DFT results

Task: estimate the DFT-LDA result for tetragonal BaAuGe$_{3}$ (#107).
Answer: formation energy -0.56 eV per atom

Q: What does r²SCAN give for rhombohedral CaCu$_{3}$ (#166)?
A: The bulk modulus is 85 GPa.

Q: What does r²SCAN give for monoclinic CuZnAl (#11)?
A: The mean Bader basin volume (Cu) is 15.5 Å³, the mean Bader basin volume (Zn) is 14.7 Å³ and the mean Bader basin volume (Al) is 9.9 Å³.

Task: estimate the r2SCAN with spin–orbit coupling result for electrons in Ta2NiSe5 (Cmcm) (remark: The undoped crystal's own electrons and holes change the coefficient by 10 μV/K or more up to 10²⁰ per cm³ at 300 K, up to 10²¹ at 600 K and up to 10²¹ at 900 K, and the second set's often at heavier doping and lower temperature too. Those values hang on the overlap, and on giving electrons and holes the same relaxation time. r2SCAN can close a real gap).
Answer: Seebeck coefficient at 600 K (doping 1e+18 per cm³) -16 μV/K, Seebeck coefficient at 600 K (doping 1e+19 per cm³) -17 μV/K, Seebeck coefficient at 600 K (doping 1e+20 per cm³) -27 μV/K and Seebeck coefficient at 600 K (doping 1e+21 per cm³) -62 μV/K

Q: What does r²SCAN give for orthorhombic Ba$_{3}$(BO$_{3}$)$_{2}$ (#58)?
A: The bulk modulus is 69 GPa.

Q: What does r²SCAN give for cubic Co$_{5}$MnS$_{8}$ (#216)?
A: The Curie temperature is 277 K, the mean field temperature is 342 K, the Curie Weiss temperature is -164 K, the magnon bandwidth is 52 meV, the spin wave stiffness is 1000 meV Å² and the exchange stiffness is 3.7 pJ/m.

Q: What does r2SCAN+U give for triclinic MgMo$_{2}$O$_{2}$(PO$_{4}$)$_{2}$ (#1)?
A: The field gradient Vzz (Mg) is -2.40 ×10²¹ V/m², the field gradient's asymmetry (Mg) is 0.99, the quadrupole coupling size (Mg) is 11.5 MHz and the highest NQR line (Mg) is 3.06 MHz.

Q: What does rVV10 give for Ni2Mo3O8 (P63mc)?
A: The formation energy is -1.72 eV per atom.

Task: estimate the rVV10 result for monoclinic P$_{2}$TeSe$_{8}$ (#12) (remark: doubtful: it relaxed to a cell whose proportions differ from the given one's by over 8%).
Answer: volume 29.0 Å³ per atom

Q: What does r2SCAN+rVV10 with HSE06 band edges give for the Ag$_{2}$F(10-10) [P-3m1]/Zr$_{3}$GeO$_{8}$(101) [I-42m] interface (remark: this method failed a lab check: a barrier's change between two metals on one substrate)?
A: The electron barrier is 2.98 eV and the hole barrier is 2.74 eV.

Q: What does r²SCAN give for monoclinic Ti$_{2}$TaNb$_{8}$ (#12)?
A: The elastic constant (C44) is 33.6 GPa, the elastic constant (C55) is 39.7 GPa, the elastic constant (C66) is 41.4 GPa, the elastic constant (C15) is 4.9 GPa, the elastic constant (C25) is -6.0 GPa and the elastic constant (C35) is 3.0 GPa.

Task: estimate the r²SCAN result for K2ScSi4O10F (I4/m).
Answer: static dielectric constant 6.2

Task: estimate the r2SCAN+rVV10 result for the RuAl(110) [Pm-3m]/SiC(110) [F-43m] interface.
Answer: shortest distance across 2.18 Å and interface dipole -0.57 eV

Task: estimate the r2SCAN with HSE06 band edges result for N substituting for O (N$_{\mathrm{O}}$) in triclinic K$_{2}$Zn(H$_{2}$P$_{2}$O$_{7}$)$_{2}$·2H$_{2}$O (#2) (2i site at (0.24, 0.49, 0.83)).
Answer: zero phonon line (electron capture at charge 0) 4.53 eV, relaxation energy (electron capture at charge 0) 1.74 eV, mean phonon energy (electron capture at charge 0) 150 meV, classical barrier to nonradiative capture (electron capture at charge 0) 1.12 eV, emission peak if radiative (electron capture at charge 0) 2.79 eV and emission width at 300 K (electron capture at charge 0) 1.21 eV

Task: estimate the r²SCAN result for hexagonal Cs$_{2}$S$_{2}$O$_{6}$ (#186).
Answer: rms displacement along one axis at 298 K (Cs) 0.175 Å, rms displacement along one axis at 298 K (S) 0.154 Å and rms displacement along one axis at 298 K (O) 0.191 Å

Task: estimate the HSE06+BSE result for orthorhombic Li$_{2}$GeO$_{3}$ (#36).
Answer: binding energy of the lowest direct exciton 1.204 eV, energy of the lowest bright exciton 4.534 eV and refractive index at 589 nm with excitons 1.782
In experiments on it, the refractive index is 1.73 (orthorhombic, at 589 nm).

Task: estimate the r2SCAN+D3(BJ)-ATM result for cubic Cs$_{2}$SeI$_{6}$ (#225).
Answer: formation energy -1.09 eV per atom

Task: estimate the DFT-LDA result for rhombohedral V$_{3}$ZrS$_{8}$ (#166).
Answer: net magnetic moment 0.14 μB per atom

Task: estimate the HSE result for CrPd2Zn (Fmmm).
Answer: net magnetic moment 0.00 μB per atom

Q: What does r²SCAN give for ZrNb2C2 (Immm)?
A: The resistivity at 300 K (a) is 12 μΩ cm, the resistivity at 300 K (b) is 16 μΩ cm and the resistivity at 300 K (c) is 44 μΩ cm.

Q: What does PBE+D3 give for triclinic FeGe(OH)$_{6}$ (#1) (remark: D3 may have made this false)?
A: The volume is 7.6 Å³ per atom.

Task: estimate the r²SCAN result for orthorhombic SrCaAu$_{2}$ (#38).
Answer: absorption of a small sphere in water (400 to 700 nm) 34 μm²/μm³ and absorption of a small sphere in water (700 to 1350 nm) 8.2 μm²/μm³

Task: estimate the MACE-MPA-0 (machine-learned potential) result for trigonal CoRuF$_{6}$ (#149).
Answer: elastic constant C44 32.10 GPa, Poisson's ratio (Hill average) 0.285, longitudinal speed of sound in a polycrystal 4.447 km/s, transverse speed of sound in a polycrystal 2.438 km/s and elastic Debye temperature 345.5 K

Q: What does r2SCAN+rVV10 give for orthorhombic K$_{4}$As$_{3}$ (#63)?
A: The energy above hull is 6 meV/atom, the cohesive energy is 2.41 eV/atom and the density is 2.81 g/cm³.

Q: What does r²SCAN give for B-Nb$_{2}$O$_{5}$ (#15)?
A: The vibrational free energy (50 K) is 71 meV/atom, the vibrational free energy (100 K) is 70 meV/atom, the vibrational free energy (200 K) is 63 meV/atom, the vibrational free energy (298 K) is 48 meV/atom, the vibrational free energy (600 K) is -33 meV/atom and the vibrational free energy (1000 K) is -194 meV/atom.

Task: estimate the r²SCAN result for BaAu3Sb (P4/nmm).
Answer: density 11.03 g/cm³, energy above competing phases 85 meV/atom, cohesive energy 3.53 eV/atom and states at Fermi level 0.32 per eV per atom

Q: What does r2SCAN+rVV10 give for rhombohedral Te$_{2}$Se (#160) (remark: without LO-TO splitting)?
A: The highest zone-center phonon frequency is 203 cm⁻¹.

Task: estimate the AM05 result for hexagonal Mg$_{3}$PN$_{3}$ (#194) (under 6 GPa pressure).
Answer: volume 12.6 Å³ per atom

Q: What does r2SCAN+rVV10 give for monoclinic Rb$_{2}$Tl$_{2}$Te$_{2}$S (#12)?
A: The reflectance (450 nm) is 24 %, the reflectance (550 nm) is 28 %, the reflectance (633 nm) is 49 % and the reflectance (650 nm) is 50 %.

Task: estimate the r2SCAN with HSE06 band edges result for Cr deposited on BP(001) (remark: this method failed a lab check: a barrier's change between two contacts on one III–V crystal; this method failed a lab check: a barrier's change between two nitrides or other such compounds on Si or Ge).
Answer: electron barrier 0.95 eV and hole barrier 1.00 eV

Task: estimate the r2SCAN+rVV10 result for monoclinic TiZrVTe$_{6}$ (#8) (-0.8% (001) biaxial strain).
Answer: volume 27.8 Å³ per atom

Task: estimate the r²SCAN result for ZrTi2Co (Cmcm).
Answer: electrons per atom (filled shells, Zr 4d) 3.2, band centre from the Fermi level (filled shells, Zr 4d) -1.65 eV, electrons per atom (filled shells, Ti 3d) 2.9, band centre from the Fermi level (filled shells, Ti 3d) -1.62 eV, electrons per atom (filled shells, Co 3d) 7.9 and band centre from the Fermi level (filled shells, Co 3d) -2.15 eV